Within DFT (r2SCAN), a (110) slab of Sr2MgRhO6 (space group I4/m) (top layer O, then MgRhO2 and, on the other side, top layer Sr2O2, then O) is found to have an average surface energy of the two slab faces of 1.22 J/m², an occupied surface-state energy relative to the VBM of 0.27 eV and an average tensile surface stress (τ11 + τ22)/2 of 1.6 N/m.
Within DFT (r2SCAN), the (100) surface of CdIn2S4 (space group Fd-3m) (ending in half a plane of Cd over 2 S) is found to have an average surface energy of the two slab faces of 0.51 J/m², an occupied surface-state energy relative to the VBM of 0.61 eV and an average tensile surface stress (τ11 + τ22)/2 of 0.5 N/m.
A (001) slab of La6Ti3O5Se9 (space group C2/m) (top layer Se, then Se, LaTiSe (out of La2TiSe) and Se and, on the other side, top layer La (out of La2TiSe), then Se, O, O, Se, Se, La, La2Ti, La, Se, Se, O, O, Se, Se, Se, La2TiSe and Se) was studied in DFT (r2SCAN), where its average surface energy of the two slab faces equals 0.71 J/m² and its average tensile surface stress (τ11 + τ22)/2 equals 0.5 N/m.
Within r²SCAN+rVV10, the (100) surface of Ba8AgBi5 (space group I-4) (ending in half a plane of Ba over Bi and, on the other side, ending in half a plane of Ba over AgBi) is found to have an average surface energy of the two slab faces of 0.56 J/m² and an average tensile surface stress (τ11 + τ22)/2 of 0.1 N/m.
Within r²SCAN+rVV10, a (01-18) slab of ordered Cd0.5Zn0.5Te0.5Se0.5 (space group R3m) (top layer ZnTe, then CdSe and, on the other side, top layer CdSe, then ZnTe) is found to have an average surface energy of the two slab faces of 0.46 J/m² and an average tensile surface stress (τ11 + τ22)/2 of 0.3 N/m.
Within DFT (r2SCAN), a (111) slab of antiperovskite Sm3TlC (top layer C, then Sm3Tl and, on the other side, top layer Sm3Tl, then C) is found to have an average surface energy of the two slab faces of 1.35 J/m² and an average tensile surface stress (τ11 + τ22)/2 of 0.9 N/m.
A (112) slab of La2PdGa7 (space group P4mm) (top layer PdGa, then La2Ga4 and, on the other side, top layer 2 Ga, then La2Ga4) was studied in DFT (r2SCAN), where its average surface energy of the two slab faces equals 0.96 J/m² and its average tensile surface stress (τ11 + τ22)/2 equals 1.8 N/m.
The (100) surface of ZrW2 (space group Fd-3m) (ending in Zr over 2 W and, on the other side, ending in 2 W over Zr) was studied in DFT (r2SCAN), where its average surface energy of the two slab faces equals 3.34 J/m² and its average tensile surface stress (τ11 + τ22)/2 equals 2.7 N/m.
Within DFT (r2SCAN), a (001) slab of La2Ni3 (space group Cmce) (top layer a half-occupied layer of La, then Ni and, on the other side, top layer a half-occupied layer of La, then 2 Ni) is found to have an average surface energy of the two slab faces of 1.08 J/m² and an average tensile surface stress (τ11 + τ22)/2 of 1.9 N/m.
Within DFT (r2SCAN), a (101) slab of SrRhPt (space group Imma) (top layer Rh, then Sr and, on the other side, top layer Sr, then RhPt2) is found to have an average surface energy of the two slab faces of 1.30 J/m² and an average tensile surface stress (τ11 + τ22)/2 of 2.4 N/m.
Within DFT (r2SCAN), a (11-23) slab of CaZn3(CO3)4 (space group R32) (top layer a half-occupied layer of O, then C (out of ZnC2), Ca, a half-occupied layer of O, O, O, a half-occupied layer of Zn, C, 2 O, 2 O (out of 3 O) and ZnC2 and, on the other side, top layer O (out of 3 O), then a half-occupied layer of Zn, C, 2 O, a half-occupied layer of O, O, ZnC (out of ZnC2), 3 O, a half-occupied layer of O and C) is found to have an average surface energy of the two slab faces of 0.60 J/m², an occupied surface-state energy relative to the VBM of 0.32 eV, a bulk CBM minus lowest unoccupied surface-state energy of 0.24 eV and an average tensile surface stress (τ11 + τ22)/2 of 1.0 N/m.
Within DFT (r2SCAN), a (10-11) slab of Ba7Zr(BO3)6 (space group R-3) (top layer Ba, then 2 O and, on the other side, top layer BO, then O) is found to have an average surface energy of the two slab faces of 0.76 J/m², an occupied surface-state energy relative to the VBM of 0.52 eV and an average tensile surface stress (τ11 + τ22)/2 of 0.2 N/m.
A (001) slab of tetragonal MnFeAs (top layer Mn, then As) was studied in DFT (r2SCAN), where its average surface energy of the two slab faces equals 0.87 J/m² and its average tensile surface stress (τ11 + τ22)/2 equals 0.9 N/m.
Within DFT (r2SCAN), a (10-11) slab of Sc2RuAl3 (space group P63/mmc) (top layer Sc, then 2 Al and, on the other side, top layer Sc, then Al) is found to have an average surface energy of the two slab faces of 1.85 J/m² and an average tensile surface stress (τ11 + τ22)/2 of 1.3 N/m.
Within r²SCAN+rVV10, a (0001) slab of La8Ge3Se5 (space group R-3m) (top layer a half-occupied layer of Se, then 4 La) is found to have an average surface energy of the two slab faces of 1.20 J/m² and an average tensile surface stress (τ11 + τ22)/2 of -0.2 N/m.
A (110) slab of ZnBe3Te4 (space group P-43m) (top layer Be2Te2, then ZnBeTe2 and, on the other side, top layer ZnBeTe2, then Be2Te2) was studied in DFT (r2SCAN), where its average surface energy of the two slab faces equals 0.39 J/m², its bulk CBM minus lowest unoccupied surface-state energy equals 0.21 eV and its average tensile surface stress (τ11 + τ22)/2 equals 0.3 N/m.
Within r²SCAN+U, a (001) slab of CaFe4O6 (space group Cmcm) (top layer O, then Fe and, on the other side, top layer CaO, then O) is found to have an average surface energy of the two slab faces of 1.29 J/m² and an average tensile surface stress (τ11 + τ22)/2 of -0.8 N/m.
A (100) slab of Sc2Mg2PdPt2Zn (space group P-4m2) (top layer ScMgPdPt, then ScMgPtZn and, on the other side, top layer ScMgPtZn, then ScMgPdPt) was studied in DFT (r2SCAN), where its average surface energy of the two slab faces equals 1.28 J/m² and its average tensile surface stress (τ11 + τ22)/2 equals 1.5 N/m.
A (100) slab of ordered La3PSe1.5S0.5 (space group C2/m) (top layer La2PSe, then La2PSe and, on the other side, top layer La2SeS, then La2PSe) was studied in r²SCAN+rVV10, where its average surface energy of the two slab faces equals 0.78 J/m² and its average tensile surface stress (τ11 + τ22)/2 equals 1.1 N/m.
A (10-1) slab of Ni2VSn (space group C2/m) (top layer VSn, then 2 Ni and, on the other side, top layer 2 Ni, then VSn) was studied in DFT (r2SCAN), where its average surface energy of the two slab faces equals 1.83 J/m² and its average tensile surface stress (τ11 + τ22)/2 equals 1.9 N/m.
A (001) slab of ordered AgAlSe1.5S0.5 (space group C2) (top layer Se, then Al and, on the other side, top layer Ag, then Se) was studied in DFT (r2SCAN), where its average surface energy of the two slab faces equals 0.44 J/m², its occupied surface-state energy relative to the VBM equals 0.13 eV and its average tensile surface stress (τ11 + τ22)/2 equals 0.1 N/m.
The (11-20) surface of Y3Sc3NiTe2 (space group P-62m) (ending in Sc over 2 Y and, on the other side, ending in 2 Sc over NiTe2) was studied in DFT (r2SCAN), where its average surface energy of the two slab faces equals 0.91 J/m² and its average tensile surface stress (τ11 + τ22)/2 equals 0.7 N/m.
Within DFT (r2SCAN), the (111) surface of Pd3Ag2S (space group P4132) (ending in S (out of Pd3S) over 3 Pd and, on the other side, ending in 3 Ag over Ag, 3 Pd (out of Pd3S) and Ag) is found to have an average surface energy of the two slab faces of 0.96 J/m² and an average tensile surface stress (τ11 + τ22)/2 of 1.5 N/m.
Within DFT (r2SCAN), a (111) slab of Eu2Rh5B4 (space group Fmmm) (top layer Rh, then Eu and, on the other side, top layer Eu, then B) is found to have an average surface energy of the two slab faces of 1.93 J/m² and an average tensile surface stress (τ11 + τ22)/2 of 1.6 N/m.
Within DFT (r2SCAN), a (101) slab of Cd3O2S (space group Cc) (top layer Cd, then CdO2S) is found to have an average surface energy of the two slab faces of 0.66 J/m² and an average tensile surface stress (τ11 + τ22)/2 of -0.2 N/m.
A (0001) slab of Ti2PtAuAl2 (space group P-6m2) (top layer Ti, then PtAl and, on the other side, top layer AuAl, then Ti) was studied in DFT (r2SCAN), where its average surface energy of the two slab faces equals 1.50 J/m² and its average tensile surface stress (τ11 + τ22)/2 equals 1.2 N/m.
A (010) slab of Pt3Cd (space group Cmmm) (top layer 2 Pt, then PtCd and, on the other side, top layer PtCd, then 2 Pt) was studied in DFT (r2SCAN), where its average surface energy of the two slab faces equals 1.81 J/m² and its average tensile surface stress (τ11 + τ22)/2 equals 2.8 N/m.
A (010) slab of Bi2Cu3O8 (space group P21/c) (top layer Bi, then O and, on the other side, top layer Cu2O4, then Bi) was studied in DFT (r2SCAN), where its average surface energy of the two slab faces equals 0.40 J/m² and its average tensile surface stress (τ11 + τ22)/2 equals 1.1 N/m.
A (110) slab of CuRhSnS4 (space group Imma) (top layer a half-occupied layer of Cu, then S) was studied in DFT (r2SCAN), where its average surface energy of the two slab faces equals 0.65 J/m², its bulk CBM minus lowest unoccupied surface-state energy equals 0.11 eV and its average tensile surface stress (τ11 + τ22)/2 equals 0.2 N/m.
Within DFT (r2SCAN), a (001) slab of W2CoB2 (space group Immm) (top layer CoB2, then W and, on the other side, top layer W, then W) is found to have an average surface energy of the two slab faces of 3.87 J/m² and an average tensile surface stress (τ11 + τ22)/2 of 4.0 N/m.
Within DFT (r2SCAN), a (110) slab of AuCu3-type lanthanum tristannide (top layer LaSn, then 2 Sn and, on the other side, top layer 2 Sn, then LaSn) is found to have an average surface energy of the two slab faces of 0.64 J/m² and an average tensile surface stress (τ11 + τ22)/2 of 0.6 N/m.
A (001) slab of NbRhPt4 (space group Cmmm) (top layer RhPt2, then NbPt2 and, on the other side, top layer NbPt2, then RhPt2) was studied in DFT (r2SCAN), where its average surface energy of the two slab faces equals 2.29 J/m² and its average tensile surface stress (τ11 + τ22)/2 equals 2.9 N/m.